Simulation summary

CaReO4 (space group P21/c) by r2SCAN meta-GGA -> cell volume V 321.1 Å³, number of formula units Z 4, volume per atom 13.38 Å³
LaMnSi₂ (space group Cmcm, orthorhombic) by SevenNet-0 (machine-learned potential) -> conventional cell volume (Z = 4) 297.3 Å³
TiAl3-type Pd₃In (space group I4/mmm, tetragonal) by vdW-DF -> unit cell volume 140.2 Å³, number of atoms in the cell 8
NiAgAl₂ (space group R-3m, rhombohedral) by MACE-MPA-0 (machine-learned potential) -> volume of the conventional unit cell (hexagonal axes) 175.6 Å³, number of formula units Z 3